First-principles data

[r²SCAN] Hf₁₈.₁₈Si₁₈.₁₈O₄₅.₄₅N₁₈.₁₈ glass, silicon-on-oxygen antisite defect, site-averaged (remark: the same calculation in HSE06 failed its lab check in oxides; a learned potential made the glass): double donor level (2+/+) above Ev = 2.26 eV, donor level (+/0) above Ev = 1.63 eV, acceptor level (0/-) above Ev = 2.90 eV, double acceptor level (-/2-) above Ev = 2.76 eV, transition level (2+/0) above Ev = 1.95 eV, transition level (+/-) above Ev = 2.26 eV